Calculated properties

Task: estimate the r²SCAN result for Zr4AlN2 in #194 (remark: the magnetic order is undecided).
Answer: net moment per formula unit 0.55 μB

Q: What does r²SCAN give for 1T-CrSe2?
A: The net moment per formula unit is 2.32 μB.

Q: What does r²SCAN give for CrMoB4 in #191 (remark: other calculations of this phase find no net moment)?
A: The net moment per formula unit is 2.22 μB.

Task: estimate the r2SCAN+U+rVV10 result for Hg2MnF6 in #15.
Answer: net moment per formula unit 0.00 μB

Task: estimate the r2SCAN+rVV10 result for SrInBi in #62.
Answer: net moment per formula unit 0.00 μB

Q: What does GGA-PBE give for LuNi4P2 in #136?
A: The net moment per formula unit is 0.00 μB.

Q: What does PBE+D3(BJ) give for TiPt3SSe7 in P3m1?
A: The net moment per formula unit is 0.14 μB.

Task: estimate the r²SCAN result for Rb3InP2 in #72.
Answer: net moment per formula unit 0.00 μB

Q: What does r²SCAN give for RhNi3Ag2 in P1 (remark: doubtful: the cells may differ in a second way, such as a distortion that only some of them made, so their differences needn't come from the stated change; another spin order may be lower)?
A: The net moment per formula unit is 2.81 μB.

Task: estimate the GGA-PBEsol result for FeGaAl in #47.
Answer: net moment per formula unit 0.00 μB

Task: estimate the r2SCAN+rVV10 result for SrBe3O4 in #190.
Answer: net moment per formula unit 0.00 μB

Q: What does r²SCAN give for Pb2TiO5 in Ima2?
A: The net moment per formula unit is 0.00 μB.

Q: What does HSEsol give for Cu8Mg4Ge4Te15Cl in #8 (remark: the magnetic order is undecided)?
A: The net moment per formula unit is 1.00 μB.

Q: What does r2SCAN+U give for Gd2Ni2O5 in #9?
A: The net moment per formula unit is 0.00 μB.

Q: What does r2SCAN+U give for LiPaMoO4 in #12?
A: The net moment per formula unit is 0.00 μB.

Task: estimate the r2SCAN+rVV10 result for Ir2SiO7 in C2/c.
Answer: net moment per formula unit 0.00 μB